When orthorhombic Cd4S3Se (Pmn21) is calculated with HSE06+D3, the volume of the conventional unit cell is 404.5 Å³ and the number of atoms in the cell is 16. We ran PET-OMat-S (machine-learned potential) on LiAg2SbS4 (I-4) and found that its volume of the conventional unit cell is 381.4 Å³ and its number of formula units Z is 2. We ran SevenNet-0 (machine-learned potential) on Rh5Ni (P4/mmm) and found that its volume of the conventional unit cell is 82.57 Å³, its number of atoms in the cell is 6 and its volume per atom is 13.76 Å³. We ran PBEsol on monoclinic AlAs4BGaIn (Pm) and found that its volume of the conventional unit cell is 171.8 Å³ and its number of atoms in the cell is 8.